Calculated properties

[r2SCAN meta-GGA] iron nickel silicide Fe2Ni5Si [Pbam]: electron occupation of the 3d subshell per iron atom = 6.6, EF-referenced center of mass of the occupied Fe 3d partial DOS = -3.75 eV, electron occupation of the 3d subshell per nickel atom = 8.8, EF-referenced center of mass of the occupied Ni 3d partial DOS = -2.63 eV, electron occupation of the 3p subshell per silicon atom = 3.3, EF-referenced center of mass of the occupied Si 3p partial DOS = -5.12 eV
[r2SCAN meta-GGA] Rh5Sc2B2Sb [P4/mbm]: electron occupation of the 3d subshell per scandium atom = 1.7, EF-referenced center of mass of the occupied Sc 3d partial DOS = -3.11 eV, electron occupation of the 4d subshell per rhodium atom = 8.3, EF-referenced center of mass of the occupied Rh 4d partial DOS = -3.48 eV, electron occupation of the 2p subshell per boron atom = 2.5, EF-referenced center of mass of the occupied B 2p partial DOS = -4.61 eV
[r²SCAN+rVV10] AcOAt [P4/nmm]: electron occupation of the 6p subshell per astatine atom = 5.2, band center ε_6p − E_VBM of occupied At states = -1.21 eV
[r²SCAN+rVV10] thallium chloride TlCl [Cmcm]: electron occupation of the 6s subshell per thallium atom = 1.8, band center ε_6s − E_VBM of occupied Tl states = -3.50 eV, electron occupation of the 6p subshell per thallium atom = 0.8, electron occupation of the 3p subshell per chlorine atom = 5.4, band center ε_3p − E_VBM of occupied Cl states = -2.08 eV
[r2SCAN meta-GGA] rubidium osmium hydride Rb3OsH7 [P4_2/mnm]: electron occupation of the 4p subshell per rubidium atom = 6.0, band center ε_4p − E_VBM of occupied Rb states = -11.45 eV, electron occupation of the 5d subshell per osmium atom = 7.3, band center ε_5d − E_VBM of occupied Os states = -1.76 eV, electron occupation of the 1s subshell per hydrogen atom = 1.3, band center ε_1s − E_VBM of occupied H states = -3.18 eV
[r2SCAN meta-GGA] Nd2GeB2O8 [Pbcn]: electron occupation of the 5d subshell per neodymium atom = 1.1, band center ε_5d − E_VBM of occupied Nd states = -2.47 eV, electron occupation of the 4s subshell per germanium atom = 0.6, band center ε_4s − E_VBM of occupied Ge states = -7.12 eV, electron occupation of the 4p subshell per germanium atom = 1.0, band center ε_4p − E_VBM of occupied Ge states = -3.91 eV
[r2SCAN meta-GGA] ordered Ta0.9375Nb0.0625 [Cmmm]: electron occupation of the 5d subshell per tantalum atom = 4.0, EF-referenced center of mass of the occupied Ta 5d partial DOS = -1.71 eV, electron occupation of the 4d subshell per niobium atom = 4.4, EF-referenced center of mass of the occupied Nb 4d partial DOS = -1.68 eV
[r²SCAN+rVV10] Pb2Cu(OH)2Br3 [I41/acd]: electron occupation of the 6s subshell per lead atom = 1.9, band center ε_6s − E_VBM of occupied Pb states = -7.11 eV, electron occupation of the 6p subshell per lead atom = 1.0, band center ε_6p − E_VBM of occupied Pb states = -4.20 eV, electron occupation of the 3d subshell per copper atom = 9.8, band center ε_3d − E_VBM of occupied Cu states = -0.93 eV
[r²SCAN+rVV10] Cs2MgTe2 [Ibam]: electron occupation of the 5p subshell per cesium atom = 6.0, band center ε_5p − E_VBM of occupied Cs states = -8.42 eV, electron occupation of the 5s subshell per tellurium atom = 1.9, band center ε_5s − E_VBM of occupied Te states = -9.65 eV, electron occupation of the 5p subshell per tellurium atom = 5.3, band center ε_5p − E_VBM of occupied Te states = -1.00 eV
[r²SCAN+U] CoNi3Ca4Si8O24 [P2]: electron occupation of the 2p subshell per oxygen atom = 5.2, band center ε_2p − E_VBM of occupied O states = -3.72 eV
[r2SCAN meta-GGA] Ba-Mg-Zn compound Ba3Mg2Zn4 [C2/m]: electron occupation of the 5p subshell per barium atom = 6.0, EF-referenced center of mass of the occupied Ba 5p partial DOS = -14.11 eV, electron occupation of the 3d subshell per zinc atom = 10, EF-referenced center of mass of the occupied Zn 3d partial DOS = -7.32 eV
[r2SCAN meta-GGA] Ca-La-Pd-Ga compound CaLaPdGa [F-43m]: electron occupation of the 5d subshell per lanthanum atom = 2.4, EF-referenced center of mass of the occupied La 5d partial DOS = -1.86 eV, electron occupation of the 4f subshell per lanthanum atom = 0.2, EF-referenced center of mass of the occupied La 4f partial DOS = -1.52 eV, electron occupation of the 4d subshell per palladium atom = 9.4, EF-referenced center of mass of the occupied Pd 4d partial DOS = -2.74 eV
[r²SCAN+rVV10] UHSeS [R3m]: electron occupation of the 6d subshell per uranium atom = 2.8, electron occupation of the 5f subshell per uranium atom = 2.7, band center ε_5f − E_VBM of occupied U states = -1.31 eV, electron occupation of the 1s subshell per hydrogen atom = 0.9, band center ε_1s − E_VBM of occupied H states = -4.04 eV, electron occupation of the 4p subshell per selenium atom = 4.1
[r2SCAN meta-GGA] MnCoGe [Ima2]: electron occupation of the 3d subshell per manganese atom = 5.7, EF-referenced center of mass of the occupied Mn 3d partial DOS = -3.12 eV, electron occupation of the 3d subshell per cobalt atom = 8.0, EF-referenced center of mass of the occupied Co 3d partial DOS = -2.28 eV, electron occupation of the 4s subshell per germanium atom = 1.5, EF-referenced center of mass of the occupied Ge 4s partial DOS = -10.01 eV
[r²SCAN+rVV10] BC9N2Br2Cl5F2 [P-1]: electron occupation of the 4p subshell per bromine atom = 4.9, band center ε_4p − E_VBM of occupied Br states = -2.84 eV, electron occupation of the 3p subshell per chlorine atom = 5.0, band center ε_3p − E_VBM of occupied Cl states = -3.84 eV, electron occupation of the 2p subshell per fluorine atom = 5.5, band center ε_2p − E_VBM of occupied F states = -4.76 eV
[r2SCAN meta-GGA] copper aluminum germanide Cu8Al2Ge [C2/m]: electron occupation of the 3d subshell per copper atom = 9.7, EF-referenced center of mass of the occupied Cu 3d partial DOS = -3.59 eV, electron occupation of the 3p subshell per aluminum atom = 2.7, EF-referenced center of mass of the occupied Al 3p partial DOS = -4.30 eV, electron occupation of the 4s subshell per germanium atom = 1.6, EF-referenced center of mass of the occupied Ge 4s partial DOS = -9.22 eV
[r2SCAN meta-GGA] Ir-Ga compound Ir3Ga [Imm2]: electron occupation of the 5d subshell per iridium atom = 7.9, EF-referenced center of mass of the occupied Ir 5d partial DOS = -3.67 eV, electron occupation of the 4s subshell per gallium atom = 1.1, EF-referenced center of mass of the occupied Ga 4s partial DOS = -8.18 eV, electron occupation of the 4p subshell per gallium atom = 2.3, EF-referenced center of mass of the occupied Ga 4p partial DOS = -5.31 eV
[r²SCAN+U] MnGeO4 [Cmmm]: electron occupation of the 3d subshell per manganese atom = 4.8, band center ε_3d − E_VBM of occupied Mn states = -4.41 eV, electron occupation of the 4s subshell per germanium atom = 0.6, band center ε_4s − E_VBM of occupied Ge states = -8.45 eV, electron occupation of the 4p subshell per germanium atom = 0.9, band center ε_4p − E_VBM of occupied Ge states = -5.36 eV
[r²SCAN+U] potassium lithium cerium iodide KLiCeI5 [C2/c]: electron occupation of the 3p subshell per potassium atom = 6.0, band center ε_3p − E_VBM of occupied K states = -13.25 eV, electron occupation of the 5d subshell per cerium atom = 1.7, electron occupation of the 4f subshell per cerium atom = 1.2, band center ε_4f − E_VBM of occupied Ce states = -0.07 eV, electron occupation of the 5p subshell per iodine atom = 5.5
[r2SCAN meta-GGA] Sr-Ga-Sn compound Sr3Ga2Sn4 [C2/m]: electron occupation of the 4s subshell per gallium atom = 1.3, EF-referenced center of mass of the occupied Ga 4s partial DOS = -6.50 eV, electron occupation of the 4p subshell per gallium atom = 2.2, EF-referenced center of mass of the occupied Ga 4p partial DOS = -3.50 eV, electron occupation of the 5s subshell per tin atom = 1.5, EF-referenced center of mass of the occupied Sn 5s partial DOS = -7.39 eV
[r2SCAN meta-GGA] Ti-Rh-In compound Ti4RhIn3 [P4/mmm]: electron occupation of the 3d subshell per titanium atom = 2.9, EF-referenced center of mass of the occupied Ti 3d partial DOS = -1.53 eV, electron occupation of the 4d subshell per rhodium atom = 8.3, EF-referenced center of mass of the occupied Rh 4d partial DOS = -3.33 eV, electron occupation of the 5s subshell per indium atom = 1.1, EF-referenced center of mass of the occupied In 5s partial DOS = -6.31 eV
[r2SCAN meta-GGA] Cu6Zn [R-3]: electron occupation of the 3d subshell per copper atom = 9.8, EF-referenced center of mass of the occupied Cu 3d partial DOS = -3.05 eV, electron occupation of the 3d subshell per zinc atom = 10, EF-referenced center of mass of the occupied Zn 3d partial DOS = -7.79 eV
[r²SCAN+U] SrTi3B4O12 [C2]: electron occupation of the 3d subshell per titanium atom = 2.0, band center ε_3d − E_VBM of occupied Ti states = -4.33 eV, electron occupation of the 2p subshell per boron atom = 1.0, band center ε_2p − E_VBM of occupied B states = -7.07 eV, electron occupation of the 2p subshell per oxygen atom = 5.0, band center ε_2p − E_VBM of occupied O states = -5.41 eV
[r2SCAN meta-GGA] strontium magnesium silicide Sr11Mg2Si10 [C2/m]: electron occupation of the 3p subshell per silicon atom = 3.8, EF-referenced center of mass of the occupied Si 3p partial DOS = -2.12 eV
[r²SCAN+U] Fe(H2PO4)3 [R-3c]: electron occupation of the 2p subshell per oxygen atom = 5.0, band center ε_2p − E_VBM of occupied O states = -2.85 eV
[r2SCAN meta-GGA] V2Ti4Ge3C3 [C2/c]: electron occupation of the 4p subshell per germanium atom = 2.9, EF-referenced center of mass of the occupied Ge 4p partial DOS = -3.59 eV, electron occupation of the 2p subshell per carbon atom = 3.3, EF-referenced center of mass of the occupied C 2p partial DOS = -4.06 eV
[r²SCAN+rVV10] C12H14BiBr5N2 [P2_1/c]: electron occupation of the 2p subshell per nitrogen atom = 2.7, band center ε_2p − E_VBM of occupied N states = -6.51 eV, electron occupation of the 1s subshell per hydrogen atom = 0.7, band center ε_1s − E_VBM of occupied H states = -6.11 eV, electron occupation of the 6s subshell per bismuth atom = 2.0, band center ε_6s − E_VBM of occupied Bi states = -9.46 eV
[r²SCAN+U] Ba2Cu2Cm2Ti2O11 [P4/mmm]: Cm 5f orbital occupancy per atom = 7.1, occupied Cm 5f band center relative to the VBM = -1.85 eV, electron occupation of the 3d subshell per titanium atom = 1.9, band center ε_3d − E_VBM of occupied Ti states = -4.38 eV, electron occupation of the 2p subshell per oxygen atom = 5.0, band center ε_2p − E_VBM of occupied O states = -3.26 eV
[r2SCAN meta-GGA] NbP2O7 [P21]: electron occupation of the 4d subshell per niobium atom = 2.7, band center ε_4d − E_VBM of occupied Nb states = -5.38 eV, electron occupation of the 3p subshell per phosphorus atom = 1.0, band center ε_3p − E_VBM of occupied P states = -8.43 eV, electron occupation of the 2p subshell per oxygen atom = 4.8, band center ε_2p − E_VBM of occupied O states = -6.17 eV
[r2SCAN meta-GGA] thallium lanthanum oxide TlLaO [P4/nmm]: electron occupation of the 6s subshell per thallium atom = 1.5, EF-referenced center of mass of the occupied Tl 6s partial DOS = -6.14 eV, electron occupation of the 6p subshell per thallium atom = 1.8, EF-referenced center of mass of the occupied Tl 6p partial DOS = -1.84 eV, electron occupation of the 5d subshell per lanthanum atom = 1.3, EF-referenced center of mass of the occupied La 5d partial DOS = -4.40 eV
[r2SCAN meta-GGA] calcium indium germanide Ca8In2Ge [C2/m]: electron occupation of the 5s subshell per indium atom = 1.6, EF-referenced center of mass of the occupied In 5s partial DOS = -5.47 eV, electron occupation of the 5p subshell per indium atom = 3.9, EF-referenced center of mass of the occupied In 5p partial DOS = -1.33 eV, electron occupation of the 4s subshell per germanium atom = 1.7, EF-referenced center of mass of the occupied Ge 4s partial DOS = -8.25 eV
[r2SCAN meta-GGA] Ca-Pt-Zn compound Ca3Pt2Zn4 [C2/m]: electron occupation of the 5d subshell per platinum atom = 9.5, EF-referenced center of mass of the occupied Pt 5d partial DOS = -3.06 eV, electron occupation of the 3d subshell per zinc atom = 10, EF-referenced center of mass of the occupied Zn 3d partial DOS = -7.38 eV